Computed values

With r2SCAN, we obtain for CaMg5As4 in P-3m1 a largest phonon frequency in the Brillouin zone of 347 cm⁻¹, a highest longitudinal-optic mode frequency at the Brillouin zone centre of 320 cm⁻¹, a mean phonon frequency of 188 cm⁻¹, a Debye temperature Θ_D based on the mean phonon frequency ⟨ω⟩ of 361 K, a max. phononic bandgap width of 0 cm⁻¹ and an E_ZPE of 35.0 meV/atom.
With r2SCAN, we obtain for SiO2 (silica) in #21 a largest phonon frequency in the Brillouin zone of 1278 cm⁻¹, a highest longitudinal-optic mode frequency at the Brillouin zone centre of 1277 cm⁻¹, a mean phonon frequency of 564 cm⁻¹, a Debye temperature Θ_D based on the mean phonon frequency ⟨ω⟩ of 1083 K, a max. phononic bandgap width of 241 cm⁻¹ and an E_ZPE of 105.0 meV/atom. Experiment gives SiO2 (α-quartz, P3121) a Debye temperature of 570 K (298 K, from elastic constants).
With r2SCAN, we obtain for NaBaAlS3 in Pnma a largest phonon frequency in the Brillouin zone of 517 cm⁻¹, a mean phonon frequency of 203 cm⁻¹, a Debye temperature Θ_D based on the mean phonon frequency ⟨ω⟩ of 389 K, a max. phononic bandgap width of 43 cm⁻¹, an E_ZPE of 37.7 meV/atom and a constant-volume specific heat (Cv, 298 K) of 0.477 J g⁻¹ K⁻¹.
With r2SCAN, we obtain for Sr4RhO6 in R-3c (remark: may be too low, without LO-TO splitting) a largest phonon frequency in the Brillouin zone of 568 cm⁻¹.